DFT results

orthorhombic BaIn2Te4 (Cccm), at 600 kelvin by r²SCAN+rVV10 -> median phonon mean free path for heat conduction 15 nm, median vg of heat-carrying phonons 1.4 km s⁻¹, median heat-carrier lifetime 10 ps
triclinic TaV2O6 (P1) by r²SCAN+U -> magnetic moment 0.00 μB per atom
monoclinic LaGaSe2 (Cm), at 300 kelvin by r²SCAN+rVV10 -> phonon thermal conductivity along the a axis 2.2 W/(m·K), phonon thermal conductivity along b 2.6 W/(m·K), c-axis lattice thermal conductivity 2.5 W/(m·K)
P-6m2 LiPd(10-10) on R3m CsGeI3(11-20), fit 2 by r²SCAN+rVV10 -> minimum atom–atom distance between film and substrate 2.35 Å, interface dipole -0.0362 eV
TiPd4Pt (C2/m) by r2SCAN -> CIELAB lightness 84, CIELAB a* 1, colour coordinate b* -1, chroma C* 2
monoclinic Pb5Se5S (C2/m) by vdW-DF-cx -> calculated energy gap 0.00 eV
monoclinic IrSbS4 (C2/m) by HSE06 + spin-orbit coupling -> S (undoped, τ ∝ 1/DOS, 900 K) -507 μV/K
Fm-3m Ag(100) on top of P63mc MoN(10-10) by r²SCAN+rVV10 -> work per unit area to separate the interface into two free surfaces 2.05 J/m^2, minimum atom–atom distance between film and substrate 2.16 Å, contact potential difference (CPD) -0.11 eV
orthorhombic BaAlON(0 0 1) surface (Pbca) by r²SCAN+rVV10 -> surface ionization potential (IP) 2.82 eV
scheelite-type scandium orthovanadate (I41/a), point defect F_O by r²SCAN with HSE06 band edges (remark: further charges may be stable) -> (+1/0) CTL above the VBM 2.60 eV, (+1/0) CTL below the CBM 1.38 eV
tetragonal AgGa4AlSe8 (P-42m), same cell size and shape as AgIn4AlSe8 by PBEsol -> G_Hill 17.62 GPa, E_VRH 40.78 GPa, C11 41.48 GPa, C12 12.76 GPa, C13 11.44 GPa
trigonal LiTlTcCl6 (P-31c) by r²SCAN+rVV10 shifted to the HSE06 gap -> calculated absorption onset energy minus bandgap 0.09 eV, direct absorption edge (α = 10 μm⁻¹) 2.81 eV, α at 589 nm (direct transitions only) 0.00 per μm, theoretical maximum power conversion efficiency of a 0.5 μm thick solar cell from direct absorption 8.8 %